Calculated properties

| Formula | Symmetry | Method | Hole Fröhlich coupling constant | Hole polaron binding energy [meV] | Effective LO phonon energy ħω_LO [meV] |
|---|---|---|---|---|---|
| Ag5AuF4 | Cm, #8 | r²SCAN | 3.38 | 115 | 33 |